{"compound": "tetragonal CsRu2As2", "space_group": "I4/mmm", "method": "HSE", "cell volume [Å³]": 245.4, "number of formula units Z": 2}
{"compound": "trigonal Mg2TiO3", "space_group": "P-3m1", "method": "r2SCAN+U", "volume of the unit cell [Å³]": 58.26, "number of formula units Z": 1}